Computed values

Li₂SrGeSe₄ (I4̄2m), at 2 GPa
functional: LDA
hole effective mass mh* harmonically averaged over directions: 0.521 m₀

CdSiAsP (I2₁2₁2₁)
functional: vdW-DF-cx
hole effective mass mh* harmonically averaged over directions: 0.199 m₀